Simulation summary

Ir5Cu (space group P4/mmm) by optPBE-vdW -> cell volume V 86.24 Å³, number of formula units Z 1, volume per atom 14.37 Å³
CsBa2SnS4Cl (space group P21/c) by SCAN -> cell volume V (36 atoms) 1126 Å³
Al5AsO9 (space group P-3) by r²SCAN+rVV10 -> cell volume V (30 atoms) 293.1 Å³, volume per atom 9.770 Å³
Ti5Ru5Sb (space group P3m1) by r²SCAN+rVV10 -> cell volume V (11 atoms) 171.3 Å³, volume per atom 15.57 Å³
Bi2S2Te (space group Cm) by HSE06+D3(BJ) -> cell volume V (Z = 2) 269.6 Å³, volume per atom 26.96 Å³
Gd7Sc8VO16 (space group R-3m) by r²SCAN -> cell volume V (hexagonal axes, Z = 3) 1623 Å³
ZrSe (space group P63/mmc) by HSE03 -> cell volume V (4 atoms) 78.43 Å³
ZrSnS4 (space group P-3m1) by r²SCAN+rVV10 -> cell volume V (6 atoms) 137.5 Å³
Al3SbTe2Se (space group Cmc21) by r²SCAN+rVV10 -> cell volume V (28 atoms) 836.9 Å³
Li3IrPd4Cd4In4 (space group Fm-3m) by r²SCAN+rVV10 -> cell volume V 2162 Å³, number of formula units Z 8
Rb2ZrAs2 (space group Ibam) by r²SCAN -> cell volume V (Z = 4) 744.2 Å³
Gd2Pt12B5 (space group Cm) by r²SCAN -> cell volume V (Z = 2) 559.0 Å³
CClF3 (space group Cmc21) by r²SCAN+D3(BJ) (remark: doubtful: two programs disagree under rVV10) -> cell volume V 320.1 Å³, number of formula units Z 4
BaPd2PSb (space group P4mm) by PBEsol -> cell volume V 112.4 Å³, number of formula units Z 1
LaGaTe2 (space group R-3m) by r²SCAN -> cell volume V (hexagonal axes) 417.1 Å³, number of formula units Z 3
AlIn2N2Sb (space group Cm) by MACE-MPA-0 (machine-learned potential) (remark: doubtful: it relaxed to a cell whose proportions differ from the given one's by over 8%) -> cell volume V (Z = 2) 227.0 Å³
In2O3 (space group C2/m) by r²SCAN -> cell volume V 265.4 Å³, number of formula units Z 4
CaGaF5 (space group Immm) by PBEsol -> cell volume V (Z = 2) 204.0 Å³
EuPd3B (space group Pm-3m) by PBEsol -> cell volume V (5 atoms) 79.24 Å³, volume per atom 15.85 Å³
PdCo3 (space group P4/mmm) by PET-OMat-S (machine-learned potential) -> cell volume V 48.33 Å³, number of formula units Z 1
CsNa2YBi2 (space group Pbcm) by r²SCAN -> cell volume V (Z = 8) 1868 Å³
Li2CoO2 (space group I-4m2) by r²SCAN+rVV10 -> cell volume V 382.8 Å³, number of formula units Z 8
In2BP2As (space group I-4m2) by vdW-DF-C09 -> cell volume V (Z = 2) 255.8 Å³
La2PdZn2 (space group C2/m) by r²SCAN -> cell volume V (10 atoms) 228.0 Å³
Zr2PtPdAl2 (space group P-6m2) by mBEEF -> cell volume V (Z = 1) 101.1 Å³
CdZn2S2Se (space group P3m1) by MACE-MPA-0+D3(BJ) (machine-learned potential) -> cell volume V 133.4 Å³, number of formula units Z 1
Pd2AuGaSn (space group P3m1) by r²SCAN -> cell volume V 91.98 Å³, number of formula units Z 1, volume per atom 18.40 Å³
HfTi3O8 (space group C2/m) by PET-MAD-S 1.6 (machine-learned potential) -> cell volume V 262.3 Å³, number of formula units Z 2, volume per atom 10.93 Å³
Cd2Zn3S3Se2 (space group R3m) by PBEsol -> cell volume V (hexagonal axes) 675.2 Å³, number of formula units Z 3
InGaO3 II by LDA -> cell volume V (Z = 2) 114.1 Å³
CsKBrI (space group R3m) by SCAN+rVV10 -> cell volume V (hexagonal axes, 12 atoms) 538.2 Å³
Pb5S4Te (space group R-3m) by r²SCAN+rVV10 -> cell volume V (hexagonal axes) 829.8 Å³, number of atoms in the cell 30